Task: estimate the r²SCAN result for RbMo₃Se₃ (space group P6₃/m, No. 176).
Answer: fraction of daylight transmitted by a 10-nm-thick film 40 %, spectral width of the hyperbolic regime 0.43 eV and average imaginary part of the interband relative permittivity (800–2500 nm) 0.34

Q: What does r²SCAN give for Y₄NSeS₂ (space group P2/m, No. 10)?
A: The fraction of daylight transmitted by a 10-nm-thick film is 60 %, the spectral width of the hyperbolic regime is 0.00 eV and the average imaginary part of the interband relative permittivity (800–2500 nm) is 22.

Task: estimate the r²SCAN result for Sr3AuIn3Ge2 (space group P-62m).
Answer: fraction of daylight transmitted by a 10-nm-thick film 19 %, spectral width of the hyperbolic regime 0.04 eV and average imaginary part of the interband relative permittivity (800–2500 nm) 26

Q: What does r²SCAN give for Y₄NS₃ (space group I4/mmm, No. 139)?
A: The fraction of daylight transmitted by a 10-nm-thick film is 83 %, the spectral width of the hyperbolic regime is 0.00 eV and the average imaginary part of the interband relative permittivity (800–2500 nm) is 16.

Q: What does r²SCAN give for Sr2Ag3Zn (space group Fmmm)?
A: The fraction of daylight transmitted by a 10-nm-thick film is 38 %, the spectral width of the hyperbolic regime is 0.00 eV and the average imaginary part of the interband relative permittivity (800–2500 nm) is 18.

Task: estimate the r²SCAN+U result for Mg6MnCrO8 (space group P4/mmm).
Answer: fraction of daylight transmitted by a 10-nm-thick film 97 %, spectral width of the hyperbolic regime 0.35 eV and average imaginary part of the interband relative permittivity (800–2500 nm) 1.5

Task: estimate the r²SCAN result for Y₄PSeS₂ (space group P2/m, No. 10).
Answer: fraction of daylight transmitted by a 10-nm-thick film 81 %, spectral width of the hyperbolic regime 0.00 eV and average imaginary part of the interband relative permittivity (800–2500 nm) 12

Task: estimate the r²SCAN result for InMo3Se3 (space group P63/m).
Answer: fraction of daylight transmitted by a 10-nm-thick film 22 %, spectral width of the hyperbolic regime 0.35 eV and average imaginary part of the interband relative permittivity (800–2500 nm) 0.98